crystal, symmetry, case, theory, relative change in mean atomic volume [%]
Rh7Yb4Ge6, #229, "Cu substituting for Rh (Cu_Rh) (4-fold site), 1 of 14 replaced", DFT (PBEsol), -0.236